[r²SCAN with HSE06 band edges] In2MoO6 (space group P42/mnm), N on O's site, site 8j at 0.31 0.31 0.35: zero-phonon transition energy for hole capture by the q = -1 defect = 1.33 eV, lattice reorganization energy λ (h⁺ capture, initial q = -1) = 0.71 eV, average phonon energy for hole capture in charge state -1 = 27 meV, lower limit of the Huang-Rhys parameter for hole capture at q = -1 = 26.4, crossing-point barrier for nonradiative multiphonon hole capture by the center in charge state -1 = 0.14 eV, emission peak energy for radiative hole capture in charge state -1 = 0.62 eV
[r²SCAN with HSE06 band edges] Sr2GeO4 (space group Fddd), interstitial O: zero-phonon transition energy for hole capture by the q = -1 defect = 2.70 eV, lattice reorganization energy λ (h⁺ capture, initial q = -1) = 2.06 eV
[r²SCAN with HSE06 band edges] Ca3Al2As4 (space group C2/c), As on Al's site (remark: further charges may be stable): zero-phonon transition energy for hole capture by the q = -2 defect = 1.06 eV, lattice reorganization energy λ (h⁺ capture, initial q = -2) = 0.46 eV, average phonon energy for hole capture in charge state -2 = 21 meV, lower limit of the Huang-Rhys parameter for hole capture at q = -2 = 22.0, crossing-point barrier for nonradiative multiphonon hole capture by the center in charge state -2 = 0.19 eV, emission peak energy for radiative hole capture in charge state -2 = 0.60 eV
[r²SCAN with HSE06 band edges] Ba(NO3)Cl (space group Pnma, orthorhombic), F at the O position (FO), site 8d at 0.07 0.55 0.35 (remark: further charges may be stable): zero-phonon energy for electron capture at a centre of charge 0 = 1.84 eV, lattice relaxation energy for electron capture by the 0 charge state = 1.48 eV, mean phonon energy of the q → q − 1 electron-capture transition with q = 0 = 107 meV, classical barrier height Eb for radiationless electron capture at defect charge 0 = 0.02 eV
[r²SCAN with HSE06 band edges] Y3Al5O12 garnet, Ta at the Al position (TaAl), site 16a at 0 0 0: zero-phonon transition energy for hole capture by the q = +1 defect = 4.71 eV, lattice reorganization energy λ (h⁺ capture, initial q = +1) = 1.16 eV, average phonon energy for hole capture in charge state +1 = 84 meV, lower limit of the Huang-Rhys parameter for hole capture at q = +1 = 13.8, emission peak energy for radiative hole capture in charge state +1 = 3.56 eV
[r²SCAN+rVV10 with HSE06 band edges] I-Cu2WS4, Cl at the S position (ClS): zero-phonon transition energy for hole capture by the q = 0 defect = 1.34 eV, lattice reorganization energy λ (h⁺ capture, initial q = 0) = 0.21 eV, average phonon energy for hole capture in charge state 0 = 30 meV, lower limit of the Huang-Rhys parameter for hole capture at q = 0 = 7.1, crossing-point barrier for nonradiative multiphonon hole capture by the center in charge state 0 = 1.52 eV, emission peak energy for radiative hole capture in charge state 0 = 1.13 eV
[HSE06] baddeleyite (ZrO2), Fe in an interstitial position (Fe_i): zero-phonon energy for electron capture at a centre of charge +3 = 3.18 eV
[r²SCAN with HSE06 band edges] monoclinic HfMo2O8 (space group C2/c, monoclinic), Hf interstitial (Hf_i): zero-phonon transition energy for hole capture by the q = +3 defect = 2.70 eV, lattice reorganization energy λ (h⁺ capture, initial q = +3) = 0.55 eV, average phonon energy for hole capture in charge state +3 = 79 meV, lower limit of the Huang-Rhys parameter for hole capture at q = +3 = 7.0, crossing-point barrier for nonradiative multiphonon hole capture by the center in charge state +3 = 2.11 eV, emission peak energy for radiative hole capture in charge state +3 = 2.15 eV
[r²SCAN with HSE06 band edges] Sc2(CN2)3 (space group R-3c), N vacancy (remark: further charges may be stable): zero-phonon transition energy for hole capture by the q = 0 defect = 3.52 eV, lattice reorganization energy λ (h⁺ capture, initial q = 0) = 0.74 eV, average phonon energy for hole capture in charge state 0 = 100 meV, crossing-point barrier for nonradiative multiphonon hole capture by the center in charge state 0 = 2.63 eV, emission peak energy for radiative hole capture in charge state 0 = 2.78 eV, emission FWHM at 300 K for hole capture in charge state 0 = 0.65 eV
[r²SCAN with HSE06 band edges] BaSi(PO4)2 (space group C2/m), Mn on Si's site: zero-phonon energy for electron capture at a centre of charge 0 = 4.12 eV
[r²SCAN with HSE06 band edges] Sr2Bi2O7 (space group Imma), Li on Sr's site, site 4a at 0 0 0: zero-phonon energy for electron capture at a centre of charge 0 = 0.96 eV, lattice relaxation energy for electron capture by the 0 charge state = 0.71 eV, mean phonon energy of the q → q − 1 electron-capture transition with q = 0 = 47 meV, lower bound on the Huang–Rhys factor S for electron capture in charge state 0 = 15.3, classical barrier height Eb for radiationless electron capture at defect charge 0 = 0.02 eV
[r²SCAN+rVV10 with HSE06 band edges] Sr3TeS2 (space group Immm, orthorhombic), Te vacancy (VTe) (remark: further charges may be stable): zero-phonon energy for electron capture at a centre of charge +2 = 1.66 eV, lattice relaxation energy for electron capture by the +2 charge state = 0.46 eV, mean phonon energy of the q → q − 1 electron-capture transition with q = +2 = 22 meV, lower bound on the Huang–Rhys factor S for electron capture in charge state +2 = 20.9, classical barrier height Eb for radiationless electron capture at defect charge +2 = 0.76 eV, photoluminescence peak energy for radiative recombination of a conduction-band electron with the defect in charge state +2 = 1.19 eV